DFT results

crystal	symmetry	functional	result
FeMoWB2	Cmmm	DFT (PBEsol)	volume of the unit cell (Z = 4) 205.1 Å³
Al2B2N3P	P3m1	PBE+D3(BJ)	unit cell volume (8 atoms) 90.74 Å³